Computed values

DFT (r2SCAN) run on MgIr₄Ga₃ [#166] finished: Ir 5d partial density of states at the Fermi level per eV per Ir atom = 0.18, Ga 4s partial density of states at the Fermi level per eV per Ga atom = 0.009, Ga 4p partial density of states at the Fermi level per eV per Ga atom = 0.071
DFT (r2SCAN) run on YSc3Zn4 [P4/mmm] finished: mean net atomic charge of Y from Bader analysis = 1.48 e, mean net atomic charge of Sc from Bader analysis = 1.44 e, mean net atomic charge of Zn from Bader analysis = -1.45 e
rev-vdW-DF2 run on trigonal GeSb₄Te₇, under +4.5% shear between [112̄0] and [11̄00] finished: strain energy per atom = 6.271 meV per atom, shearing stress = 1.411 GPa
DFT (r2SCAN) run on Ti5NbIn4 [P4/mmm] finished: ratio of absorption cross-section to particle volume for a small sphere suspended in water at wavelengths of 400 to 700 nm = 14 μm²/μm³, ratio of absorption cross-section to particle volume for a small sphere suspended in water at wavelengths of 700 to 1350 nm = 4.3 μm²/μm³